{"compound": "UHf3C4", "space_group": "R-3m", "method": "DFT-r2SCAN", "net moment [μB/atom]": 0.0}